{"compound": "Ag2HgO2", "space_group": "P4_32_12, #96", "method": "DFT (PBE)", "unit-cell volume (20 atoms) [Å³]": 346.0, "volume per atom [Å³]": 17.30}
{"compound": "Sr2Co2O5", "space_group": "P4/mmm, #123", "method": "SevenNet-l3i5 (machine-learned potential)", "unit-cell volume [Å³]": 116.6, "number of formula units Z": 1}